DFT results

[r²SCAN] Pd3ZnB (Cc): interband ε2 (0.5 eV) = 49, interband ε2 (0.75 eV) = 37, interband ε2 (1 eV) = 36, interband ε2 (1.25 eV) = 27, interband ε2 (1.5 eV) = 21, interband ε2 (2 eV) = 15
[r2SCAN shifted to the HSE06 gap] CuYSe2 (C2/m): refractive index at 589 nm (at 9° from c) = 3.10, refractive index at 589 nm (along b) = 3.17, refractive index at 589 nm (nearly perpendicular to the bc plane) = 3.29
[r²SCAN] Ta4PbO11 (R32): mean Bader charge (Pb) = 1.53 e, mean Bader charge (Ta) = 3.06 e, mean Bader charge (O) = -1.25 e
[r2SCAN + SOC] BaSb2B2O7 (R32), n-type carriers: Seebeck coefficient at 300 K (doping 1e+18 per cm³) = -592 μV/K, Seebeck coefficient at 300 K (doping 1e+19 per cm³) = -394 μV/K, Seebeck coefficient at 300 K (doping 1e+20 per cm³) = -196 μV/K, Seebeck coefficient at 300 K (doping 1e+21 per cm³) = -38 μV/K
[r2SCAN+rVV10 shifted to the HSE06 gap] CsCdCmTe3 (Cmcm): refractive index at 589 nm (along a) = 2.95, refractive index at 589 nm (along b) = 2.68, refractive index at 589 nm (along c) = 2.94
[r2SCAN+U] sarcopside Fe3P2O8 (P2_1/c): electron mass (at 2° from c) = 22 m_e, electron mass (along b) = 46 m_e
[r2SCAN with HSE06 band edges] Ba2Sn (Pnma), interstitial Sn (remark: further charges may be stable): unpaired electrons (charge +1) = 1
[revTPSS] CaCu5-type Co5La: density = 8.62 g/cm³, states at Fermi level = 1.59 per eV per atom; vs experiment: density = 8.03 g/cm³ (approximate)
[r²SCAN] 4H-SiC (P63mc), vacancy of Si next to interstitial O (remark: v_Si–O_i(-2) can rearrange into a lower defect; v_Si–O_i can rearrange into a lower defect; v_Si can rearrange into a lower defect): binding energy (positive if they attract) (v_Si(-2) + O_i(0) → v_Si–O_i(-2)) = 2.19 eV
[PBEsol] BiCaSrSbO6 (R3): mean electron effective mass = 0.55 m_e
[r2SCAN+rVV10 with HSE06 band edges] InGeS3 (P-31m), Cl_S center, in the growth limit that most favours this defect (remark: further charges may be stable): formation energy with Fermi level at valence band top (charge +1) = -0.41 eV, formation energy with Fermi level at valence band top (charge -1) = 2.46 eV, formation energy with Fermi level at valence band top (charge -3) = 7.20 eV
[Tersoff (force field)] Ge3Si (Pmma), +1.5% biaxial strain in the (010) plane: lowest optical phonon at the zone centre (negative if imaginary) = 100.5 cm⁻¹
[r²SCAN] CaYIn (P3m1): interband ε2 (0.5 eV) = 30, interband ε2 (0.75 eV) = 39, interband ε2 (1 eV) = 42, interband ε2 (1.25 eV) = 25, interband ε2 (1.5 eV) = 24, interband ε2 (2 eV) = 13
[r²SCAN] In2AuAg3 (Cmmm): resistivity times mean free path along worst axis = 10.4 ×10⁻¹⁶ Ω m²
[r2SCAN+rVV10] Tl2SrSb4Si4O20 (Pc), (11-1) surface (remark: perhaps lowered by a distortion): surface energy = 1.41 J/m2
[r2SCAN+U and HSE06] VNbO4 (P2_1/c): static dielectric constant = 53.8